Computed values

| crystal | symmetry | method | result |
|---|---|---|---|
| Ag2La6Pd | Amm2 | r2SCAN | plasma frequency 1.83 eV; rms Fermi velocity 2.05 ×10⁵ m/s; resistivity times mean free path 33.4 ×10⁻¹⁶ Ω m²; lowest plasma frequency 1.62 eV; highest plasma frequency 2.15 eV; resistivity times mean free path along best axis 25.9 ×10⁻¹⁶ Ω m² |
| Ca3LaS4 | Cmmm | r2SCAN | plasma frequency 3.32 eV; rms Fermi velocity 6.39 ×10⁵ m/s; resistivity times mean free path 28.6 ×10⁻¹⁶ Ω m²; lowest plasma frequency 3.06 eV; highest plasma frequency 3.54 eV; resistivity times mean free path along best axis 25.9 ×10⁻¹⁶ Ω m² |
| Ge2OSc2Sr2 | I4/mmm | r2SCAN | plasma frequency 0.77 eV; rms Fermi velocity 3.85 ×10⁵ m/s; resistivity times mean free path 398 ×10⁻¹⁶ Ω m²; lowest plasma frequency 0.19 eV; highest plasma frequency 0.93 eV; resistivity times mean free path along best axis 278 ×10⁻¹⁶ Ω m² |
| AgAu2Cu | I4/mmm | r2SCAN | plasma frequency 8.40 eV; rms Fermi velocity 12.7 ×10⁵ m/s; resistivity times mean free path 9.25 ×10⁻¹⁶ Ω m²; lowest plasma frequency 8.40 eV; highest plasma frequency 8.42 eV; resistivity times mean free path along best axis 9.25 ×10⁻¹⁶ Ω m² |
| Au2Cu3Zn2 | C2/m | r2SCAN | plasma frequency 7.39 eV; rms Fermi velocity 10.5 ×10⁵ m/s; resistivity times mean free path 9.91 ×10⁻¹⁶ Ω m²; lowest plasma frequency 7.06 eV; highest plasma frequency 7.71 eV; resistivity times mean free path along best axis 9.54 ×10⁻¹⁶ Ω m² |
| Ni13Pd2 | P-1 | r2SCAN | plasma frequency 4.17 eV; rms Fermi velocity 2.57 ×10⁵ m/s; resistivity times mean free path 11.9 ×10⁻¹⁶ Ω m²; lowest plasma frequency 4.00 eV; highest plasma frequency 4.45 eV; resistivity times mean free path along best axis 10.4 ×10⁻¹⁶ Ω m² |
| Fe6GaMn | P-6m2 | r2SCAN | plasma frequency 3.44 eV; rms Fermi velocity 2.84 ×10⁵ m/s; resistivity times mean free path 15.2 ×10⁻¹⁶ Ω m²; lowest plasma frequency 2.71 eV; highest plasma frequency 4.57 eV; resistivity times mean free path along best axis 9.56 ×10⁻¹⁶ Ω m² |
| Ca3Mg4 | P63/m | r2SCAN | plasma frequency 3.60 eV; rms Fermi velocity 4.54 ×10⁵ m/s; resistivity times mean free path 18.6 ×10⁻¹⁶ Ω m²; lowest plasma frequency 3.51 eV; highest plasma frequency 3.76 eV; resistivity times mean free path along best axis 16.4 ×10⁻¹⁶ Ω m² |
| WRu2Pt4 | C2/m | r2SCAN | plasma frequency 4.80 eV; rms Fermi velocity 3.68 ×10⁵ m/s; resistivity times mean free path 8.70 ×10⁻¹⁶ Ω m²; lowest plasma frequency 4.39 eV; highest plasma frequency 5.18 eV; resistivity times mean free path along best axis 7.50 ×10⁻¹⁶ Ω m² |
| Hf2Ni4ZnIn | P-3m1 | r2SCAN | plasma frequency 4.58 eV; rms Fermi velocity 4.15 ×10⁵ m/s; resistivity times mean free path 10.4 ×10⁻¹⁶ Ω m²; lowest plasma frequency 4.25 eV; highest plasma frequency 4.73 eV; resistivity times mean free path along best axis 9.59 ×10⁻¹⁶ Ω m² |
| AlNZr2 | P63/mmc | r2SCAN | plasma frequency 4.11 eV; rms Fermi velocity 5.33 ×10⁵ m/s; resistivity times mean free path 16.1 ×10⁻¹⁶ Ω m²; lowest plasma frequency 3.77 eV; highest plasma frequency 4.27 eV; resistivity times mean free path along best axis 15.8 ×10⁻¹⁶ Ω m² |
| Se6Ti3V | R-3 | r2SCAN | plasma frequency 1.94 eV; rms Fermi velocity 2.50 ×10⁵ m/s; resistivity times mean free path 34.8 ×10⁻¹⁶ Ω m²; lowest plasma frequency 0.79 eV; highest plasma frequency 2.31 eV; resistivity times mean free path along best axis 25.0 ×10⁻¹⁶ Ω m² |
| Mn4Rh5Zn | P4/mmm | r2SCAN | plasma frequency 4.06 eV; rms Fermi velocity 3.58 ×10⁵ m/s; resistivity times mean free path 12.7 ×10⁻¹⁶ Ω m²; lowest plasma frequency 1.47 eV; highest plasma frequency 4.86 eV; resistivity times mean free path along best axis 8.87 ×10⁻¹⁶ Ω m² |
| CuS4TiZr | Imma | r2SCAN | plasma frequency 2.26 eV; rms Fermi velocity 2.89 ×10⁵ m/s; resistivity times mean free path 29.6 ×10⁻¹⁶ Ω m²; lowest plasma frequency 2.04 eV; highest plasma frequency 2.39 eV; resistivity times mean free path along best axis 25.8 ×10⁻¹⁶ Ω m² |
| TiTa4Fe5 | P4/mmm | r2SCAN | plasma frequency 4.59 eV; rms Fermi velocity 4.37 ×10⁵ m/s; resistivity times mean free path 10.7 ×10⁻¹⁶ Ω m²; lowest plasma frequency 4.37 eV; highest plasma frequency 4.70 eV; resistivity times mean free path along best axis 10.2 ×10⁻¹⁶ Ω m² |
| CaIrO3 | R-3c | r2SCAN | plasma frequency 2.29 eV; rms Fermi velocity 2.72 ×10⁵ m/s; resistivity times mean free path 26.8 ×10⁻¹⁶ Ω m²; lowest plasma frequency 2.06 eV; highest plasma frequency 2.39 eV; resistivity times mean free path along best axis 24.8 ×10⁻¹⁶ Ω m² |
| Sr2Pd3Ge4Si | P-4m2 | r2SCAN | plasma frequency 4.30 eV; rms Fermi velocity 6.18 ×10⁵ m/s; resistivity times mean free path 17.6 ×10⁻¹⁶ Ω m²; lowest plasma frequency 2.24 eV; highest plasma frequency 5.03 eV; resistivity times mean free path along best axis 13.1 ×10⁻¹⁶ Ω m² |
| AlMn2Ru | F-43m | r2SCAN | plasma frequency 3.73 eV; rms Fermi velocity 4.71 ×10⁵ m/s; resistivity times mean free path 16.9 ×10⁻¹⁶ Ω m² |
| Mo2PdPt3 | Pmm2 | r2SCAN | plasma frequency 5.54 eV; rms Fermi velocity 5.30 ×10⁵ m/s; resistivity times mean free path 9.12 ×10⁻¹⁶ Ω m²; lowest plasma frequency 3.96 eV; highest plasma frequency 7.26 eV; resistivity times mean free path along best axis 5.56 ×10⁻¹⁶ Ω m² |
| BiPSb | P-1 | r2SCAN+rVV10 | plasma frequency 2.82 eV; rms Fermi velocity 7.05 ×10⁵ m/s; resistivity times mean free path 47.5 ×10⁻¹⁶ Ω m²; lowest plasma frequency 1.85 eV; highest plasma frequency 3.70 eV; resistivity times mean free path along best axis 29.1 ×10⁻¹⁶ Ω m² |
| CaMnRhSi2 | I-4m2 | r2SCAN | plasma frequency 3.66 eV; rms Fermi velocity 4.92 ×10⁵ m/s; resistivity times mean free path 18.9 ×10⁻¹⁶ Ω m²; lowest plasma frequency 3.60 eV; highest plasma frequency 3.69 eV; resistivity times mean free path along best axis 17.7 ×10⁻¹⁶ Ω m² |
| BiFe2MgO6 | R3 | r2SCAN+U | plasma frequency 0.79 eV; rms Fermi velocity 1.93 ×10⁵ m/s; resistivity times mean free path 183 ×10⁻¹⁶ Ω m²; lowest plasma frequency 0.72 eV; highest plasma frequency 0.82 eV; resistivity times mean free path along best axis 159 ×10⁻¹⁶ Ω m² |
| Pt8Ta | I4/mmm | r2SCAN | plasma frequency 5.81 eV; rms Fermi velocity 4.81 ×10⁵ m/s; resistivity times mean free path 8.19 ×10⁻¹⁶ Ω m²; lowest plasma frequency 5.70 eV; highest plasma frequency 6.03 eV; resistivity times mean free path along best axis 7.77 ×10⁻¹⁶ Ω m² |
| B3TaTi | Cmcm | r2SCAN | plasma frequency 4.03 eV; rms Fermi velocity 6.51 ×10⁵ m/s; resistivity times mean free path 21.1 ×10⁻¹⁶ Ω m²; lowest plasma frequency 3.71 eV; highest plasma frequency 4.43 eV; resistivity times mean free path along best axis 17.8 ×10⁻¹⁶ Ω m² |
| Ti2IrIn | P4/mmm | r2SCAN | plasma frequency 3.16 eV; rms Fermi velocity 2.80 ×10⁵ m/s; resistivity times mean free path 15.1 ×10⁻¹⁶ Ω m²; lowest plasma frequency 2.25 eV; highest plasma frequency 3.53 eV; resistivity times mean free path along best axis 12.0 ×10⁻¹⁶ Ω m² |
| Ca3P5Rh6 | Pmmn | r2SCAN | plasma frequency 2.57 eV; rms Fermi velocity 2.87 ×10⁵ m/s; resistivity times mean free path 23.7 ×10⁻¹⁶ Ω m²; lowest plasma frequency 1.88 eV; highest plasma frequency 3.00 eV; resistivity times mean free path along best axis 17.7 ×10⁻¹⁶ Ω m² |
| SbSc4SeTe2 | P2/m | r2SCAN | plasma frequency 3.19 eV; rms Fermi velocity 4.09 ×10⁵ m/s; resistivity times mean free path 21.0 ×10⁻¹⁶ Ω m²; lowest plasma frequency 2.69 eV; highest plasma frequency 3.57 eV; resistivity times mean free path along best axis 17.2 ×10⁻¹⁶ Ω m² |
| In3La2Si2 | C2/m | r2SCAN | plasma frequency 3.87 eV; rms Fermi velocity 6.52 ×10⁵ m/s; resistivity times mean free path 22.7 ×10⁻¹⁶ Ω m²; lowest plasma frequency 3.50 eV; highest plasma frequency 4.06 eV; resistivity times mean free path along best axis 20.8 ×10⁻¹⁶ Ω m² |
| Cu3LaSi | Cmcm | r2SCAN | plasma frequency 3.56 eV; rms Fermi velocity 4.41 ×10⁵ m/s; resistivity times mean free path 18.3 ×10⁻¹⁶ Ω m²; lowest plasma frequency 3.30 eV; highest plasma frequency 3.70 eV; resistivity times mean free path along best axis 16.9 ×10⁻¹⁶ Ω m² |
| BNi4Yb | P6/mmm | r2SCAN | plasma frequency 2.47 eV; rms Fermi velocity 1.44 ×10⁵ m/s; resistivity times mean free path 17.1 ×10⁻¹⁶ Ω m²; lowest plasma frequency 1.98 eV; highest plasma frequency 3.24 eV; resistivity times mean free path along best axis 10.6 ×10⁻¹⁶ Ω m² |
| Fe2Ge2Mn2TaV | P-4m2 | r2SCAN | plasma frequency 2.40 eV; rms Fermi velocity 2.30 ×10⁵ m/s; resistivity times mean free path 21.6 ×10⁻¹⁶ Ω m²; lowest plasma frequency 2.21 eV; highest plasma frequency 2.74 eV; resistivity times mean free path along best axis 18.4 ×10⁻¹⁶ Ω m² |
| C2HgLa2 | C2/c | r2SCAN | plasma frequency 2.23 eV; rms Fermi velocity 3.61 ×10⁵ m/s; resistivity times mean free path 38.6 ×10⁻¹⁶ Ω m²; lowest plasma frequency 2.06 eV; highest plasma frequency 2.36 eV; resistivity times mean free path along best axis 37.2 ×10⁻¹⁶ Ω m² |